SrCu₃Al₂ (space group Cmcm, no. 63) | r2SCAN | unscreened intraband plasma energy 3.86 eV | smallest eigenvalue of the unscreened plasma frequency tensor 3.48 eV | lowest bulk plasmon energy 12.07 eV | quasi-static Q_LSPR (−ε1/ε2) at 633 nm 0.33 | absorptance averaged over the solar spectrum in the opaque limit 38 % | daylight transmittance of a 10 nm film 29 %
ScMoFe₄ (space group F-43m, no. 216) | r2SCAN | Sc local moment -0.34 μB | Mo local moment -0.67 μB | Fe local moment 2.52 μB
Ti2CO2 (space group P-6m2) | r2SCAN+rVV10 | crystal density 3.91 g/cm^3 | energy relative to competing phases 258 meV atom⁻¹ | cohesive energy (E_coh) 6.84 eV per atom
CaCo2Si2 (space group I4/mmm) | BEEF-vdW | electronic density of states near the Fermi level (within about 0.4 eV) 0.539 states/eV per atom | maximum phonon frequency at Γ (simulation cell) 383.7 1/cm